Calculations on TiO(SeO3) (space group P212121) with r2SCAN meta-GGA yield a high-frequency dielectric constant ε$_∞$ (r2SCAN) of 4.67. Calculations on tetragonal BiSbO$_3$ (space group P4$_1$) with r2SCAN meta-GGA yield a high-frequency dielectric constant ε$_∞$ (r2SCAN) of 5.90.